Computed values

GaCu3Se4 [I-42m] by r2SCAN -> total magnetic moment per atom 0.00 μB/atom
SnNi2In [P4/mmm], on the lattice of PdNi2Sn by SCAN+rVV10 -> average DOS within approximately ±0.2 eV of the Fermi level 0.398 states/eV per atom, avg. Fermi velocity v_F 6.521 10⁵ m/s, highest spin magnetic moment among all atomic sites 0.000 μB
Zn6TiMg5 [Cmmm] by r2SCAN -> optical absorption per unit volume of a small spherical particle in water between 400 and 700 nm 10 μm²/μm³, optical absorption per unit volume of a small spherical particle in water between 700 and 1350 nm 3.5 μm²/μm³
wurtzite GaN [P6_3mc], O_N-P_N complex by HSE06 -> pair binding energy (p-type limit, E_F = E_v, energy cost of separating the pair) -0.11 eV, pair binding energy (E_F = E_v + E_g/2, energy cost of separating the pair) 0.06 eV, pair binding energy (n-type limit, E_F = E_c, energy cost of separating the pair) 0.06 eV, pair binding energy (neutral defects, energy cost of separating the pair) 0.06 eV
In3SiF7 [Cm] by r2SCAN+rVV10 -> ΔH_f -2.58 eV atom⁻¹
Pm-3n Nb3Au(110) on F-43m AlSb(110) by r2SCAN+rVV10 with HSE06 band edges (remark: this method failed a lab check: a barrier's change between two metals on one substrate) -> E_c − E_F at the interface 1.25 eV, E_F − E_v at the interface 0.306 eV
In3Pt2PdY3 [P-62m] by r2SCAN -> distance between the nearest palladium and indium atoms 2.75 angstrom, distance between the nearest platinum and indium atoms 2.89 angstrom, distance between the nearest yttrium and platinum atoms 3.00 angstrom
LaSbS2Br2 [P2_1/c], on the r2SCAN+rVV10 structure by G₀W₀@HSE06 -> calculated VBM–CBM gap 3.60 eV